Computed values

Formula, Symmetry, Functional, Result
Nb4Sr5O15, P-3c1, DFT-r2SCAN, unit cell volume 639.4 Å³; number of atoms in the cell 48
AlBP2, P-4m2, DFT-PBEsol, volume of the conventional unit cell (4 atoms) 62.81 Å³